First-principles data

Bi₂Te₂.₂₆₇Se₀.₇₃₃ (space group R3̄m, rhombohedral), substitutionally disordered alloy by HSE06 → theoretical band gap 0.8 eV
4H-SiC, H substitutional on C (HC), 2a (0, 0, 0.19), allowed μ_i giving the lowest defect ΔH_f by r2SCAN with HSE06 band edges (remark: further charges may be stable) → formation energy with Fermi level in mid gap 4.58 eV
Ba₂ScMoO₆ (space group P4₂/mnm, tetragonal) by r2SCAN+U → mean Bader basin volume (Ba) 21.5 Å³, mean Bader basin volume (Sc) 8.3 Å³, mean Bader basin volume (Mo) 9.2 Å³, mean Bader basin volume (O) 12.9 Å³
Fe₃Rh (space group Immm, orthorhombic) by r2SCAN → formation energy -0.1 eV per atom